According to r2SCAN, Ca2Bi2O2S3 (No. 12) (remark: without LO-TO splitting) has a highest optical phonon frequency at Γ of 556 cm-1.
According to r2SCAN, Zr4AgZn5 (No. 123) has a mean Bader atomic volume of zirconium of 16.9 Å^3, a mean Bader atomic volume of silver of 18.8 Å^3 and a mean Bader atomic volume of zinc of 18.3 Å^3.
According to r2SCAN, the (10-11) ZrCoIn surface (No. 189) has a surface energy per unit area of 1.8 J/m2.
According to r2SCAN+rVV10, C11H14N2OS (No. 2) has a NN H–N separation of 1.02 Å, a NN C–H separation of 1.08 Å, a NN C–O separation of 1.23 Å, a NN C–N separation of 1.33 Å, a shortest C–C distance of 1.39 Å and a NN C–S separation of 1.68 Å.
At the r2SCAN level, Cs2LiIr(CN)6 (No. 225) shows a r2SCAN-calculated ε_inf of 2.60.
At the r2SCAN level, Sr2RhZn3Ge4 (P-4m2) shows an unscreened Drude plasma frequency ħω_p of 5.18 eV, a lowest bare plasma energy over all polarisations of 3.07 eV, a lowest plasmon energy of 13.94 eV, a plasmonic figure of merit −ε′/ε″ at 633 nm of 0.38, an opaque-surface solar absorptance α_sol of 37 % and a visible light transmittance of a 10 nm film of 35 %.
At the r2SCAN level, gamma-P3N5 (Imm2) shows a net magnetic moment μ of 0.0 μ_B/atom.
At the r2SCAN+U level, CdVF6 (P-1) shows a dE_g/dP of -26.3 meV/GPa, a calculated hydrostatic deformation potential of the gap (dE_g/dlnV) of 0.45 eV, a calculated direct-gap volume deformation potential a_V of 0.21 eV, a slope of ln(magnetic moment) vs. ln(volume) of 0.00 and a bulk modulus B of 17.0 GPa.